Y2Cu2O5 (C2/m) by r2SCAN meta-GGA => root-mean-square displacement of Y along one axis at 298 K 0.079 angstrom, root-mean-square displacement of Cu along one axis at 298 K 0.074 angstrom, root-mean-square displacement of O along one axis at 298 K 0.098 angstrom
barium hexafluorohafnate (Cmme) by r2SCAN meta-GGA => valence-band separation Ev1 − Ev2 0.00 eV
RbK3Na2As2(11-20) surface (P3m1), thickness t = 10.6 Å by DFT (PBEsol) => specific surface energy 0.3 J/m²
BaGa2Al4 (Cmmm) by r2SCAN meta-GGA => bare plasma frequency ωpl 5.63 eV, square root of the mean-square Fermi velocity 9.26 ×10⁵ m/s, figure of merit ρ0λ 16.0 ×10⁻¹⁶ Ω m², ħω_p,min 4.28 eV, plasma frequency along the direction where it is highest 6.32 eV, electrical resistivity times electron mean free path (ρ·λ) for transport along the best axis 12.8 ×10⁻¹⁶ Ω m²
TaMoPt2 (Cmmm) by PET-OMAD-S (machine-learned potential) => V/N 15 Å³ per atom
FeNi3Al (C2/m) by r2SCAN meta-GGA => volume magnetization μ0M 0.80 T, spin polarization at the Fermi level -54 %
Sr2MgPd2Zn (Ibam) by r2SCAN meta-GGA => V/N 24 Å³ per atom
CsLuZnTeSe2 (Cmcm) by r2SCAN+rVV10 => theoretical minimum direct band gap 2.29 eV, theoretical SOC-corrected band gap 2.07 eV
kilchoanite (tricalcium disilicate) by r2SCAN meta-GGA => Pugh's ratio B/G 1.88, longitudinal wave velocity 7.22 km s⁻¹, transverse acoustic velocity 4.03 km s⁻¹, average sound velocity 4.49 km s⁻¹, θ_Debye 564 K, minimum lattice thermal conductivity κ_min 1.5 W/m-K
LaGe (Cmcm), (100) surface, 11.3 Å film by DFT (PBEsol) => density of states within about 0.2 eV of the Fermi energy 0.865 states/eV per atom
NbCo2Ti (Fm-3m) by LAK => density of states within about 0.2 eV of the Fermi energy 0.789 states/eV per atom, average band velocity magnitude at EF 2.350 10⁵ m/s, near-EF spin polarization 81.34 %, maximum local spin moment 1.745 μ_B
Ba2ZnBi2 (Ibam) by r2SCAN+rVV10 => formation energy relative to the convex hull 0.0 meV atom⁻¹, cohesive energy 3.18 eV per atom, density 6.76 g/cm^3, formation energy per atom including spin-orbit coupling -0.923 eV per atom
Ba2F5 (Ibam) by r2SCAN meta-GGA (remark: metallic, and in good metals electrons carry most of the heat) => Pugh's ratio B/G 2.28, longitudinal wave velocity 4.34 km s⁻¹, transverse acoustic velocity 2.28 km s⁻¹, average sound velocity 2.55 km s⁻¹, θ_Debye 296 K, minimum lattice thermal conductivity κ_min 0.75 W/m-K
cubic zirconium oxide sulfide, Zr-site vacancy by r2SCAN with HSE06 band edges => transition level (2+/0) above Ev 1.53 eV, transition level (2+/0) below Ec 2.01 eV, transition level (0/3-) above Ev 1.59 eV, transition level (0/3-) below Ec 1.95 eV, transition level (3-/4-) above Ev 1.73 eV, transition level (3-/4-) below Ec 1.81 eV
Ba6RhAu (C2/m) by r2SCAN+rVV10 => theoretical bandgap energy 0.0 eV
Ru3RhCo6 (P3m1) by MACE-MPA-0 (machine-learned potential) => V/N 12 Å³ per atom
Sc4PdGa3 (Pmm2) by r2SCAN meta-GGA => ρ × λ (worst axis) 52.4 ×10⁻¹⁶ Ω m²
WO(PO4) (C2/c) by r2SCAN+U => absolute local spin moment on W including SOC 0.43 μ_B
GaSiAsS (P3m1) by r2SCAN+rVV10 => bulk modulus 35 GPa
Ta2Nb2Ir5 (Immm) by DFT (PBEsol) => V/N 16 Å³ per atom
NbSe2IBr (P-1), sheet, number of layers: 2 by rVV10 (remark: doubtful) => directional harmonic mean hole mass ⟨1/mh*⟩⁻¹ 2.107 m_e
RhZn2In (I4/mmm) by r2SCAN meta-GGA => mean net atomic charge of Rh from Bader analysis -0.78 e, mean net atomic charge of Zn from Bader analysis 0.14 e, mean net atomic charge of In from Bader analysis 0.50 e
Mg2HgCdS4 (I-42m), Cd-site vacancy, growth conditions most conducive to defect formation by r2SCAN with HSE06 band edges (remark: further charges may be stable) => formation energy (EF = Eg/2) 2.15 eV
BaPt2Sn (Pnma) by r2SCAN meta-GGA => small-sphere absorption in water over the 400–700 nm range 20 μm²/μm³, small-sphere absorption in water over the 700–1350 nm range 6.2 μm²/μm³